Simulation summary

At the r2SCAN meta-GGA level, NaPm(SO4)2 in P21/m shows an electron effective mass m* of 2.70 m_0. At the GGA-PBEsol level, half-Heusler LiZnAs in F-43m shows a frequency of the lowest Γ-point optical mode (negative values denote imaginary frequencies) of 183.2 cm^-1, an orientation-averaged phonon thermal conductivity at 300 K of 6.541 W/mK and a direction-averaged lattice contribution to the thermal conductivity at 300 K with every element isotopically pure of 6.697 W/mK. According to r2SCAN meta-GGA, Sc2Si in Pnma has a minimum scandium–silicon bond distance d_min of 2.71 Å. According to r2SCAN meta-GGA, monoclinic CuF2 in P21/c (T = 300 K) has a cubic-to-harmonic force ratio in percent at classical thermal displacements of 22, a four-phonon share of heat-carrying phonon scattering in per cent of 13 and a Wigner coherence term as a percentage of total κ_L of 5.